| Compound | Space group | Method | Remark | Result |
|---|---|---|---|---|
| Ti8MnGe2 | #71 | DFT (r2SCAN) | metallic, and in good metals electrons carry most of the heat | B/G ratio 1.91; longitudinal sound velocity 6.14 km s⁻¹; S-wave velocity V_S 3.41 km s⁻¹; Debye-averaged speed of sound 3.80 km s⁻¹; characteristic Debye temperature Θ 449 K; amorphous limit of the lattice thermal conductivity 1.1 W/(m·K) |
| KYAs2O7 | #5 | r2SCAN shifted to the HSE06 gap | - | refractive index (589 nm, 36° from c) 1.69; n_b(589 nm) 1.71; 589 nm refractive index along an indicatrix axis inclined at 46° to a 1.71 |
| PbTi4(PO4)6 | R-3 | hybrid DFT (HSE06) | - | calculated electronic band gap 4.55 eV |
| In2RhS4 | #74 | DFT (r2SCAN) | - | avg. Bader charge (In) 1.28 e; avg. Bader charge (Rh) 0.58 e; avg. Bader charge (S) -0.78 e |
| niobium triselenide (NbSe3) | #11 | r2SCAN+rVV10 | - | ρλ product along the least favorable axis 191 ×10⁻¹⁶ Ω m² |
| TbRu2Si2 | #139 | DFT (r2SCAN) | - | elastic constant C11 288 GPa; elastic constant C12 127 GPa; elastic constant C13 98.6 GPa; elastic constant C33 236 GPa; elastic constant C44 78.7 GPa; elastic constant C66 127 GPa |
| SrAl2Sb2 | #166 | r2SCAN+rVV10 | - | strontium electric field gradient (V_zz) 0.51 ×10²¹ V/m²; asymmetry parameter of the electric field gradient at Sr 0.00; size of the Sr NMR quadrupolar coupling C_Q 3.73 MHz; frequency of the uppermost Sr NQR line 0.621 MHz; aluminum electric field gradient (V_zz) -2.72 ×10²¹ V/m²; asymmetry parameter of the electric field gradient at Al 0.00 |
| L12 TaRh3 | #221 | HSE06+D3 | - | magnetization M 0.00 μB per atom |